Crystal  Symmetry  Case  Theory  Electron-phonon mass enhancement parameter λ  Electronic mean free path ℓ at 300 K [nm]
NbCd3  Pm-3m, #221  same cell size and shape as NbIr3  GGA-PBEsol  0.095  30.50